First-principles data

- wurtzite InP (space group P63mc): r2SCAN volume of the conventional unit cell (Z = 2) 103.0 Å³
- CoNiSn4 (space group R-3m): PET-OMat-S (machine-learned potential) volume of the conventional unit cell (hexagonal axes) 362.6 Å³, number of atoms in the cell 18
- F18Pb2SrZr3 (space group Immm, No. 71): SevenNet-0+D3(BJ) (machine-learned potential) volume of the conventional unit cell 1071 Å³, number of formula units Z 2
- ordered GaP0.5As0.5 (space group P3m1, No. 156): PBE volume of the conventional unit cell 89.76 Å³, number of atoms in the cell 4